Calculated properties

Compound  Space group  Functional  Result
C16H24CoKO10  No. 146  r2SCAN + SOC  magnitude of the valence-band spin splitting 4 meV; SOC-induced conduction-band spin splitting 9 meV; linear spin-splitting coefficient of the conduction band 0.06 eV Å
SrCdOSe  P63mc  r2SCAN + SOC  magnitude of the valence-band spin splitting 0.00 meV; SOC-induced conduction-band spin splitting 0.00 meV; linear spin-splitting coefficient of the conduction band 0.19 eV Å
K3La3CeS8  No. 166  r2SCAN + SOC  magnitude of the valence-band spin splitting 0.00 meV; valence-band spin-splitting coefficient α 0.00 eV Å; SOC-induced conduction-band spin splitting 0.00 meV; linear spin-splitting coefficient of the conduction band 0.00 eV Å
BaSr4Cu2N4  P4/ncc  r2SCAN + SOC  magnitude of the valence-band spin splitting 0.00 meV; valence-band spin-splitting coefficient α 0.00 eV Å; SOC-induced conduction-band spin splitting 0.00 meV; linear spin-splitting coefficient of the conduction band 0.00 eV Å
fluorite-type SrF2  -  r2SCAN + SOC  magnitude of the valence-band spin splitting 0.00 meV; valence-band spin-splitting coefficient α 0.00 eV Å; SOC-induced conduction-band spin splitting 0.00 meV; linear spin-splitting coefficient of the conduction band 0.00 eV Å
Ba6Sn7S20  No. 15  r2SCAN + SOC  magnitude of the valence-band spin splitting 0.00 meV; valence-band spin-splitting coefficient α 0.00 eV Å; SOC-induced conduction-band spin splitting 0.00 meV; linear spin-splitting coefficient of the conduction band 0.00 eV Å
zircon-type ScAsO4  -  r2SCAN + SOC  magnitude of the valence-band spin splitting 0.00 meV; valence-band spin-splitting coefficient α 0.00 eV Å; SOC-induced conduction-band spin splitting 0.00 meV; linear spin-splitting coefficient of the conduction band 0.00 eV Å
SbSeI  No. 62  r2SCAN + SOC  magnitude of the valence-band spin splitting 0.00 meV; valence-band spin-splitting coefficient α 0.00 eV Å; SOC-induced conduction-band spin splitting 0.00 meV; linear spin-splitting coefficient of the conduction band 0.00 eV Å
Ag3Mo3O9(AsO4)  No. 2  r2SCAN + SOC  magnitude of the valence-band spin splitting 0.00 meV; valence-band spin-splitting coefficient α 0.00 eV Å; SOC-induced conduction-band spin splitting 0.00 meV; linear spin-splitting coefficient of the conduction band 0.00 eV Å
SnO  No. 64  r2SCAN + SOC  magnitude of the valence-band spin splitting 0.00 meV; valence-band spin-splitting coefficient α 0.00 eV Å; SOC-induced conduction-band spin splitting 0.00 meV; linear spin-splitting coefficient of the conduction band 0.00 eV Å
C18H20N8O2Pt  P-1  r2SCAN + SOC  magnitude of the valence-band spin splitting 0.00 meV; valence-band spin-splitting coefficient α 0.00 eV Å; SOC-induced conduction-band spin splitting 0.00 meV; linear spin-splitting coefficient of the conduction band 0.00 eV Å
Li2PdBr6  P-31m  r2SCAN + SOC  magnitude of the valence-band spin splitting 0.00 meV; valence-band spin-splitting coefficient α 0.00 eV Å; SOC-induced conduction-band spin splitting 0.00 meV; linear spin-splitting coefficient of the conduction band 0.00 eV Å
Cs2CeSe2I2  No. 139  r2SCAN + SOC  magnitude of the valence-band spin splitting 0.00 meV; valence-band spin-splitting coefficient α 0.00 eV Å; SOC-induced conduction-band spin splitting 0.00 meV; linear spin-splitting coefficient of the conduction band 0.00 eV Å
K2Li2CeSe4  C2/m  r2SCAN + SOC  magnitude of the valence-band spin splitting 0.00 meV; valence-band spin-splitting coefficient α 0.00 eV Å; SOC-induced conduction-band spin splitting 0.00 meV; linear spin-splitting coefficient of the conduction band 0.00 eV Å
CdSnO3  Pnma  r2SCAN + SOC  magnitude of the valence-band spin splitting 0.00 meV; valence-band spin-splitting coefficient α 0.00 eV Å; SOC-induced conduction-band spin splitting 0.00 meV; linear spin-splitting coefficient of the conduction band 0.00 eV Å
C6H4N2O7U  No. 5  r2SCAN + SOC  magnitude of the valence-band spin splitting 53 meV; valence-band spin-splitting coefficient α 0.15 eV Å; SOC-induced conduction-band spin splitting 15 meV